Simulation summary

When MgYNO (Pca21) is calculated with OFR2, the conventional cell volume is 203.0 Å³, the number of formula units Z is 4 and the volume per atom is 12.68 Å³.

When VPO5 (No. 129) is calculated with rev-vdW-DF2, the unit cell volume (Z = 2) is 162.4 Å³.